Simulation summary

EuPtGe3 [#107]; r²SCAN; Eu 5d partial density of states at the Fermi level per eV per Eu atom 0.20; Eu 4f partial density of states at the Fermi level per eV per Eu atom 0.50; Pt 5d partial density of states at the Fermi level per eV per Pt atom 0.19; Ge 4s partial density of states at the Fermi level per eV per Ge atom 0.046; Ge 4p partial density of states at the Fermi level per eV per Ge atom 0.27
Mn4Ga11 [P-1]; r²SCAN; Mn 3d partial density of states at the Fermi level per eV per Mn atom 0.57; Ga 4s partial density of states at the Fermi level per eV per Ga atom 0.053; Ga 4p partial density of states at the Fermi level per eV per Ga atom 0.19
IrIn2Sn [#63]; r²SCAN; Ir 5d partial density of states at the Fermi level per eV per Ir atom 0.31; In 5s partial density of states at the Fermi level per eV per In atom 0.046; In 5p partial density of states at the Fermi level per eV per In atom 0.26; Sn 5s partial density of states at the Fermi level per eV per Sn atom 0.084; Sn 5p partial density of states at the Fermi level per eV per Sn atom 0.23
MgNb2Ru5B2 [P4/mbm]; r²SCAN; Nb 4d partial density of states at the Fermi level per eV per Nb atom 0.54; Ru 4d partial density of states at the Fermi level per eV per Ru atom 0.71; B 2p partial density of states at the Fermi level per eV per B atom 0.094
RuPtSb6 [C2/m]; r2SCAN+rVV10; Ru 4d partial density of states at the Fermi level per eV per Ru atom 0.003; Pt 5d partial density of states at the Fermi level per eV per Pt atom 0.005; Sb 5s partial density of states at the Fermi level per eV per Sb atom 0.001; Sb 5p partial density of states at the Fermi level per eV per Sb atom 0.001
CaMg2Pt2 [I4/mmm]; r²SCAN; Ca 3d partial density of states at the Fermi level per eV per Ca atom 0.20; Pt 5d partial density of states at the Fermi level per eV per Pt atom 0.17
GdNiP [#194]; r²SCAN; Gd 5d partial density of states at the Fermi level per eV per Gd atom 0.43; Gd 4f partial density of states at the Fermi level per eV per Gd atom 0.018; Ni 3d partial density of states at the Fermi level per eV per Ni atom 0.38; P 3p partial density of states at the Fermi level per eV per P atom 0.17
MgAl [#63]; r²SCAN; Al 3p partial density of states at the Fermi level per eV per Al atom 0.43
PrRu2P2 [#139]; r²SCAN; Pr 5d partial density of states at the Fermi level per eV per Pr atom 0.50; Ru 4d partial density of states at the Fermi level per eV per Ru atom 0.39; P 3p partial density of states at the Fermi level per eV per P atom 0.20
Ag6SnF12 [#148]; r²SCAN; Ag 4d partial density of states at the Fermi level per eV per Ag atom 0.94; Sn 5s partial density of states at the Fermi level per eV per Sn atom 0.012; Sn 5p partial density of states at the Fermi level per eV per Sn atom 0.009; F 2p partial density of states at the Fermi level per eV per F atom 0.19
KIrCl6 [#216]; r2SCAN+rVV10; Ir 5d partial density of states at the Fermi level per eV per Ir atom 2.49; Cl 3p partial density of states at the Fermi level per eV per Cl atom 0.41
Ni8Pt2Sn [#12]; r²SCAN; Ni 3d partial density of states at the Fermi level per eV per Ni atom 1.26; Pt 5d partial density of states at the Fermi level per eV per Pt atom 0.67; Sn 5s partial density of states at the Fermi level per eV per Sn atom 0.071; Sn 5p partial density of states at the Fermi level per eV per Sn atom 0.23
Sn5BiSb4 [I4/mmm]; r2SCAN+rVV10; Sn 5s partial density of states at the Fermi level per eV per Sn atom 0.098; Sn 5p partial density of states at the Fermi level per eV per Sn atom 0.24; Bi 6s partial density of states at the Fermi level per eV per Bi atom 0.025; Bi 6p partial density of states at the Fermi level per eV per Bi atom 0.37; Sb 5s partial density of states at the Fermi level per eV per Sb atom 0.030; Sb 5p partial density of states at the Fermi level per eV per Sb atom 0.38
epsilon-Fe5Al8; r²SCAN; Fe 3d partial density of states at the Fermi level per eV per Fe atom 0.65; Al 3p partial density of states at the Fermi level per eV per Al atom 0.16
CaAgGa [#187]; r²SCAN; Ca 3d partial density of states at the Fermi level per eV per Ca atom 0.36; Ag 4d partial density of states at the Fermi level per eV per Ag atom 0.059; Ga 4s partial density of states at the Fermi level per eV per Ga atom 0.037; Ga 4p partial density of states at the Fermi level per eV per Ga atom 0.82
Sc6Ni2Pt [#71]; r²SCAN; Sc 3d partial density of states at the Fermi level per eV per Sc atom 0.96; Ni 3d partial density of states at the Fermi level per eV per Ni atom 0.35; Pt 5d partial density of states at the Fermi level per eV per Pt atom 0.13
Sc5Pd2Al4 [#55]; r²SCAN; Sc 3d partial density of states at the Fermi level per eV per Sc atom 0.84; Pd 4d partial density of states at the Fermi level per eV per Pd atom 0.11; Al 3p partial density of states at the Fermi level per eV per Al atom 0.32
Ca2CuGa2 [#12]; r²SCAN; Ca 3d partial density of states at the Fermi level per eV per Ca atom 0.38; Cu 3d partial density of states at the Fermi level per eV per Cu atom 0.10; Ga 4s partial density of states at the Fermi level per eV per Ga atom 0.030; Ga 4p partial density of states at the Fermi level per eV per Ga atom 0.66
Ti3Ir4Al [#51]; r²SCAN; Ti 3d partial density of states at the Fermi level per eV per Ti atom 1.01; Ir 5d partial density of states at the Fermi level per eV per Ir atom 0.51; Al 3p partial density of states at the Fermi level per eV per Al atom 0.17
Mg2In3Bi4 [#12]; r2SCAN+rVV10; In 5s partial density of states at the Fermi level per eV per In atom 0.12; In 5p partial density of states at the Fermi level per eV per In atom 0.16; Bi 6s partial density of states at the Fermi level per eV per Bi atom 0.025; Bi 6p partial density of states at the Fermi level per eV per Bi atom 0.42
AgAu2AlTe4 [#121]; r2SCAN+rVV10; Ag 4d partial density of states at the Fermi level per eV per Ag atom 0.21; Au 5d partial density of states at the Fermi level per eV per Au atom 0.41; Al 3p partial density of states at the Fermi level per eV per Al atom 0.081; Te 5s partial density of states at the Fermi level per eV per Te atom 0.011; Te 5p partial density of states at the Fermi level per eV per Te atom 0.86
EuPtIn [#62]; r²SCAN; Eu 5d partial density of states at the Fermi level per eV per Eu atom 0.52; Eu 4f partial density of states at the Fermi level per eV per Eu atom 1.01; Pt 5d partial density of states at the Fermi level per eV per Pt atom 0.24; In 5s partial density of states at the Fermi level per eV per In atom 0.055; In 5p partial density of states at the Fermi level per eV per In atom 0.58
ordered Sc2In0.5Ga0.5C [#187]; r²SCAN; Sc 3d partial density of states at the Fermi level per eV per Sc atom 0.32; In 5s partial density of states at the Fermi level per eV per In atom 0.063; In 5p partial density of states at the Fermi level per eV per In atom 0.92; Ga 4s partial density of states at the Fermi level per eV per Ga atom 0.051; Ga 4p partial density of states at the Fermi level per eV per Ga atom 0.40; C 2p partial density of states at the Fermi level per eV per C atom 0.036
Hf2Rh2Au [#127]; r²SCAN; Hf 5d partial density of states at the Fermi level per eV per Hf atom 0.90; Rh 4d partial density of states at the Fermi level per eV per Rh atom 0.34; Au 5d partial density of states at the Fermi level per eV per Au atom 0.063